Computed values

With PBEsol with spin–orbit coupling, we obtain for 1T-RhTe2 [P-3m1] a Tc (μ* = 0.10) of 2.6 K and a Tc (μ* = 0.16) of 1.1 K.
With HSE06, we obtain for SrNb2Si2C [P4/mmm] a lowest Γ-point phonon frequency excluding acoustic modes (imaginary reported as negative) of 131.7 cm⁻¹.
Calculations on C13H16S5 [P21] with HSE06 yield a calculated VBM–CBM gap of 2.83 eV.
Calculations on MgNiCm2O6 [R-3] with HSE06 yield a maximum magnitude of the sphere-integrated Cm moment of 6.43 μ_B.